First-principles data

Ti4MnCo (space group P4/mmm); r²SCAN; number of 3d electrons per titanium atom in filled states 3.0; centroid of the occupied Ti 3d PDOS (E_F = 0) -1.40 eV; number of 3d electrons per manganese atom in filled states 5.6; centroid of the occupied Mn 3d PDOS (E_F = 0) -2.63 eV; number of 3d electrons per cobalt atom in filled states 7.8; centroid of the occupied Co 3d PDOS (E_F = 0) -2.40 eV
YMg2Al6 (space group P6/mmm); r²SCAN; number of 4d electrons per yttrium atom in filled states 2.5; centroid of the occupied Y 4d PDOS (E_F = 0) -2.21 eV; number of 3p electrons per aluminum atom in filled states 2.4; centroid of the occupied Al 3p PDOS (E_F = 0) -3.24 eV
V3Rh2Pt (space group Imma); r²SCAN; number of 3d electrons per vanadium atom in filled states 3.8; centroid of the occupied V 3d PDOS (E_F = 0) -1.94 eV; number of 4d electrons per rhodium atom in filled states 8.2; centroid of the occupied Rh 4d PDOS (E_F = 0) -3.22 eV; number of 5d electrons per platinum atom in filled states 8.8; centroid of the occupied Pt 5d PDOS (E_F = 0) -4.32 eV
YMg3Pt2 (space group Pmc21); r²SCAN; number of 4d electrons per yttrium atom in filled states 2.2; centroid of the occupied Y 4d PDOS (E_F = 0) -2.68 eV; number of 5d electrons per platinum atom in filled states 9.4; centroid of the occupied Pt 5d PDOS (E_F = 0) -3.44 eV